First-principles data

Compound, Symmetry, Case, Theory, Remark, Formation enthalpy [eV/atom], measured
Ba(OH)2·H2O, Pnn2, -, r2SCAN+rVV10, -, -1.62, Ba(OH)2(H2O) (phase not stated): formation enthalpy = -299 kcal/mol (298 K)
Hf2InTc, P4/mmm, -, DFT-r2SCAN, -, -0.46, -
Ba2Li2MoO6, C2/m, -, DFT-r2SCAN, -, -2.58, -
MoNbP3Ta, P-6, -, PET-OMAD-S (machine-learned potential), -, -0.96, -
RaYMn2O6, Pmc21, -, DFT-r2SCAN, -, -2.69, -
Al4IrRh3, P4/mmm, -, DFT-r2SCAN, -, -1.14, -
BV, Pnma, treated as non-magnetic, DFT-r2SCAN, -, -0.91, "BV (Cmcm): formation enthalpy = -138.49 kJ/mol, or -0.71768 eV/atom (298 K)"
layered perovskite Li2O7SrTa2, I4/mmm, -, DFT-HSE06, -, -2.90, -
PSSc2, R-3m, -, r2SCAN+rVV10, -, -1.99, -
C2HfTiW, R3m, -, r2SCAN+SOC, doubtful: it includes the strain energy of another functional's geometry, -0.73, -
Lu3Rh4Zr, Im-3m, -, DFT-PBE, -, -0.88, -
CSc2Sn, P63/mmc, -, r2SCAN+rVV10, -, -0.81, -
KNa3O2, Pn-3m, -, WC, -, -1.21, -
AsCo2Cr3N, Fd-3m, -, DFT (LDA), -, -0.39, -
Al2C4Ti2W, R-3m, -, DFT-r2SCAN, -, -0.46, -
MoTaW2, P4/mmm, -, DFT-PBEsol, -, -0.08, -
ordered PtGa0.5Al1.5, P-4m2, -, r2SCAN+rVV10, -, -0.85, -
MnMoO6Sr2, R-3, -, DFT-r2SCAN, -, -2.68, -
INbSe, F-43m, -, rev-vdW-DF2, -, -0.77, -
C2NTh2, C2/m, -, DFT-r2SCAN, -, -0.91, -
Ba3Pt2, R-3, -, DFT-r2SCAN, -, -0.77, -
H3RhYb, Pm-3m, -, DFT-r2SCAN, -, -0.66, -
Ba3F4Sb, P4/mmm, -, r2SCAN+rVV10, -, -3.45, -
Co5LuPt4, I4/mmm, -, DFT-r2SCAN, -, -0.45, -
P2Y, Pnma, -, DFT-r2SCAN, -, -1.05, -
Cu2F6K, I41/amd, -, DFT-r2SCAN, -, -2.09, -
Ru7Sb6U4, Im-3m, -, DFT-PBE, -, -0.29, -
Be2Pt3Sr, P6/mmm, -, DFT-r2SCAN, -, -0.90, -
Si3Tc5, I4/mcm, -, DFT-r2SCAN, -, -0.43, -
GePdSc, Pnma, -, DFT-r2SCAN, -, -0.96, -
BaCoIO6, P312, -, DFT-PBE, -, -1.21, -
Cs3TaTe4, I-43m, -, DFT-r2SCAN, -, -1.01, -